First-principles data

rutile germania, gap: HSE06, wavelength: 589, thickness: 500
functional: r2SCAN with independent particles and HSE06's gap, at long wavelengths
n(0) (IPA): 1.91
IPA birefringence Δn(0) in the static limit: 0.076
observed: refractive index 2.05 (tetragonal, rutile); GeO2 (hexagonal, P3121): size of the birefringence 0.04

Cu2GaAlTe4 [I-4], gap: HSE06, wavelength: 589, thickness: 500
functional: r2SCAN+rVV10 with independent particles and HSE06's gap, at long wavelengths
n(0) (IPA): 3.00
IPA birefringence Δn(0) in the static limit: 0.010

Lu2O3 (lutetia) [R-3c], gap: HSE06, wavelength: 1030, thickness: 500
functional: r2SCAN with independent particles and HSE06's gap, at long wavelengths
n(0) (IPA): 1.95
IPA birefringence Δn(0) in the static limit: 0.045
observed: Lu2O3 (Ia-3): refractive index 1.9349 (at 589 nm)

LiNbO2 (lithium niobite) [P63/mmc], gap: G0W0, wavelength: 1550, thickness: 500
functional: r2SCAN with independent particles and G0W0's gap, at long wavelengths
n(0) (IPA): 2.78
IPA birefringence Δn(0) in the static limit: 0.947